Compound & Space group & Case & Method & Result \\
\hline
Ca3AlSn2 & No. 62 & - & r2SCAN meta-GGA & enthalpy of formation -0.61 eV/atom \\
AlSiCN & No. 160 & temperature: 300 & Boltzmann equation in r²SCAN & directionally averaged lattice thermal conductivity κL at room temperature from the r2SCAN phonon BTE 259.00 W/(m K); lowest directional κL at room temperature (r2SCAN) 219.6 W/(m K); max/min LTC anisotropy at room temperature (DFT-r2SCAN + BTE) 1.27; average phonon linewidth-to-frequency ratio at room temperature from the Boltzmann transport equation with r2SCAN 0.17 %; wave-like tunneling fraction of the lattice thermal conductivity at room temperature from the Boltzmann transport equation with r2SCAN 0.23 % \\
K2Ir3O9 & No. 197 & - & r2SCAN meta-GGA & electron occupation of the 3p subshell per potassium atom 6.0; band center ε_3p − EF of occupied K states -12.54 eV; electron occupation of the 5d subshell per iridium atom 6.3; band center ε_5d − EF of occupied Ir states -4.55 eV; electron occupation of the 2p subshell per oxygen atom 4.8; band center ε_2p − EF of occupied O states -3.92 eV \\
C11H11FN2OS & No. 2 & - & r²SCAN+rVV10 & EFG tensor eigenvalue Vzz for O -15.8 ×10²¹ V/m²; (Vxx − Vyy)/Vzz at the O site 0.02; size of the O NMR quadrupolar coupling CQ 9.81 MHz; highest NQR transition frequency for O 2.94 MHz; EFG tensor eigenvalue Vzz for S 21.3 ×10²¹ V/m²; (Vxx − Vyy)/Vzz at the S site 0.67 \\